DFT results

When Al at the W position in HfWSi (Pnma) (1 in every 8 substituted) is calculated with r²SCAN, the substitution energy is 0.55 eV.
We ran r²SCAN on Ta2MoFe (Fm-3m) and found that its sizes of spin moments (with spin-orbit coupling, Fe) is 1.33 μB.
When Na4Ge2S5 (P-1) is calculated with r²SCAN, the energy above hull is 0.0 meV/atom, the cohesive energy is 3.48 eV/atom and the density is 2.71 g/cm³.
When LuCuGa2 (Cmcm) is calculated with r²SCAN, the mean Bader charge (Lu) is 1.56 e, the mean Bader charge (Cu) is -0.64 e and the mean Bader charge (Ga) is -0.46 e.
When CsPu2Cl11 (Ibam) is calculated with r2SCAN+U, the energy above hull is 115 meV/atom and the density is 3.12 g/cm³.
We ran r²SCAN on Ag3HgRu4O12 (R3) (remark: the magnetic order is undecided) and found that its magnetisation is 0.01 T, its size of the spin polarisation at Fermi level is 7 % and its lead of parallel spins over the best other order is -76 meV per magnetic atom.
We ran r²SCAN on the (101) surface of Ga2IrO6 (Pnnm) and found that its adsorption energy of whole H2 in r2SCAN is -0.11 eV.
We ran r2SCAN+rVV10 on a-Si0.5N0.5:H (40 at.% H, 2.188 g/cm3) (remark: a learned potential made the glass) and found that its electronic dielectric constant is 3.62 and its static dielectric constant is 6.21.
When Hf2CoGe (Amm2) is calculated with r²SCAN, the mean Bader basin volume (Hf) is 14.8 Å³, the mean Bader basin volume (Co) is 18.3 Å³ and the mean Bader basin volume (Ge) is 21.3 Å³.
We ran r2SCAN+U+rVV10 on Mn2TiO6 (C2/m) and found that its mean field temperature is 146 K, its Curie Weiss temperature is 130 K and its magnon bandwidth is 38 meV.
When LaCuAuGa2 (I-4m2) is calculated with HSE, the density of states within about 0.4 eV of the Fermi level is 0.453 states/eV per atom.
When O on N's site in C17H16N2 (P-1) (site 2i at 0.17 0.87 0.19, in equilibrium with the phases into which the crystal would decompose) is calculated with r2SCAN+rVV10 with HSE06 band edges, the formation energy with Fermi level in mid gap is 0.98 eV.
We ran r²SCAN on Fe2Pd3Pt4 (C2/m) and found that its sizes of spin moments (with spin-orbit coupling, Fe) is 3.51 μB, its sizes of spin moments (with spin-orbit coupling, Pd) is 0.24 μB, its sizes of spin moments (with spin-orbit coupling, Pt) is 0.33 μB and its net spin moment (with spin-orbit coupling) is 8.77 μB per formula unit.
We ran r²SCAN on KSrYWO6 (F-43m) and found that its nearest neighbours (W–O) is 1.92 Å, its nearest neighbours (Y–O) is 2.22 Å, its nearest neighbours (K–O) is 2.93 Å and its nearest neighbours (Sr–O) is 2.93 Å.
When Hg3BeS4 (I-42m) is calculated with r²SCAN, the largest Pockels coefficient is 13.7 pm/V, the largest n3r is 306 pm/V and the largest n3r over the permittivity along the field is 15.8 pm/V.
When Ca5Ga2Al (I4/mcm) is calculated with r²SCAN, the resistivity times mean free path along worst axis is 36.7 ×10⁻¹⁶ Ω m² and the spin polarisation of current is 15 %.
When Y3NiAl3Ge2 (P-62m) is calculated with r²SCAN, the vibrational free energy (50 K) is 34 meV/atom, the vibrational free energy (100 K) is 31 meV/atom, the vibrational free energy (200 K) is 15 meV/atom, the vibrational free energy (298 K) is -12 meV/atom, the vibrational free energy (600 K) is -137 meV/atom and the vibrational free energy (1000 K) is -361 meV/atom.
When C11H10Cu2I2N2S (P-1) is calculated with HSE, the computed band gap is 2.78 eV.
We ran HSE06 with spin–orbit coupling on valence-band holes in GeNb3S6 (P63/mcm) and found that its Seebeck coefficient at 600 K (doping 1e+18 per cm³) is 21 μV/K, its Seebeck coefficient at 600 K (doping 1e+19 per cm³) is 21 μV/K, its Seebeck coefficient at 600 K (doping 1e+20 per cm³) is 21 μV/K and its Seebeck coefficient at 600 K (doping 1e+21 per cm³) is 17 μV/K.
When holes in Ag2CdSiTe3Se (Cm) is calculated with HSE06 with spin–orbit coupling, the highest power factor over relaxation time (300 K) is 12 ×10¹⁰ W/(m K² s), the highest power factor over relaxation time (600 K) is 32 ×10¹⁰ W/(m K² s) and the highest power factor over relaxation time (900 K) is 49 ×10¹⁰ W/(m K² s).
When a cubic cobalt disilicide (111)/tetragonal tin monoxide (001) stack is calculated with r2SCAN+rVV10 (remark: this method failed a lab check: work of separation), the work of separation is 0.820 J/m².
We ran r²SCAN on La5CoIrAu2 (Cmc21) and found that its electrons per atom (filled shells, La 5d) is 2.2, its band centre from the Fermi level (filled shells, La 5d) is -2.06 eV, its electrons per atom (filled shells, La 4f) is 0.2, its band centre from the Fermi level (filled shells, La 4f) is -1.85 eV, its electrons per atom (filled shells, Co 3d) is 7.9 and its band centre from the Fermi level (filled shells, Co 3d) is -1.75 eV.
When a BiITe/tin diselenide van der Waals heterostructure is calculated with r2SCAN+rVV10, the binding energy is 12.2 meV/Å², the spacing is 3.57 Å and the interface dipole is -0.0816 eV.
We ran r2SCAN+U on Ta2VO6 (C2/m) and found that its vibrational free energy (50 K) is 69 meV/atom, its vibrational free energy (100 K) is 67 meV/atom, its vibrational free energy (200 K) is 58 meV/atom, its vibrational free energy (298 K) is 40 meV/atom, its vibrational free energy (600 K) is -47 meV/atom and its vibrational free energy (1000 K) is -218 meV/atom.